| compound | space group | system | functional | remark | result |
|---|---|---|---|---|---|
| tetragonal Ba<sub>2</sub>MnPt<sub>4</sub>Sn<sub>3</sub> | P-4m2 | - | r2SCAN meta-GGA | - | principal component of the electric field gradient at the barium site -2.21 ×10²¹ V/m²; magnitude of the Ba quadrupole coupling constant 12.6 MHz; highest nuclear quadrupole resonance frequency of barium 6.33 MHz; principal component of the electric field gradient at the manganese site 4.21 ×10²¹ V/m²; asymmetry parameter η of the Mn EFG tensor 0.00 |
| monoclinic Mn<sub>2</sub>V<sub>3</sub>O<sub>8</sub> | C2/m | - | r2SCAN+U shifted to the HSE06 gap | - | refractive index n (λ → ∞) 2.33; electronic part of the relative permittivity (ε<sub>el</sub>) 5.45; real refractive index (589 nm) 2.52; birefringence Δn at long wavelengths 0.405; birefringence at 589 nm 0.567; optical absorption edge at 1 μm⁻¹ (direct transitions only) 2.35 eV |
| orthorhombic La<sub>5</sub>PtIn<sub>2</sub> | Pbam | - | r2SCAN meta-GGA | - | bulk modulus 44 GPa |
| monoclinic Sc<sub>8</sub>CoPt<sub>2</sub> | C2/m | - | r2SCAN meta-GGA | - | closest Sc–Pt contact distance 2.65 angstrom; closest Sc–Co contact distance 2.69 angstrom |
| P63mc CdS(10-10) on P63mc InN(0001)A | - | - | r2SCAN+rVV10 | - | work per unit area to separate the interface into two free surfaces 1.11 J/m^2; smallest cross-interface atomic separation 1.69 angstrom |
| orthorhombic ordered Mg<sub>0.5</sub>Zn<sub>0.5</sub>O | Pmc2<sub>1</sub> | 2p3/2 core orbital of magnesium | HSE06 hybrid DFT | - | binding energy E<sub>B</sub> (E<sub>VBM</sub> = 0) 46.73 eV |
| quartz (silicon dioxide) | P3<sub>2</sub>21 | C<sub>Si</sub> defect | r2SCAN meta-GGA | some electrons of C_Si(-2) may be the host's own; the host may rearrange around C_Si(-2) | (0/2-) level relative to the valence band maximum 6.61 eV |
| LaSbAs2 | Cm | - | r2SCAN+rVV10 | - | elastic tensor component C<sub>44</sub> 61.5 GPa; elastic tensor component C<sub>55</sub> 27.7 GPa; elastic tensor component C<sub>66</sub> 25.2 GPa; elastic tensor component C<sub>15</sub> -2.9 GPa; elastic tensor component C<sub>25</sub> -6.3 GPa; elastic tensor component C<sub>35</sub> -2.1 GPa |
| tetragonal Ca<sub>2</sub>RhPt<sub>3</sub>Sn<sub>4</sub> | P-4m2 | V<sub>Ca</sub><sup>0</sup> defect, 30 atoms per supercell | r2SCAN meta-GGA | - | D(E) averaged from about 0.4 eV below to about 0.4 eV above E<sub>F</sub> 0.446 states/eV per atom |
| tetragonal EuOsRhSi<sub>2</sub> | I-4m2 | - | r2SCAN meta-GGA | - | λ at the reflectance dip 500 nm; R<sub>min</sub> at the reflectivity dip 43 % |
| trigonal SrAg<sub>2</sub>Te<sub>2</sub> | P-3m1 | - | HSE06 + spin-orbit coupling | - | n<sub>i</sub> at 900 K 1.2e+15 per cm³ |
| Y4CoAg | C2/c | - | r2SCAN meta-GGA | - | ΔE<sub>f</sub> -0.12 eV atom⁻¹ |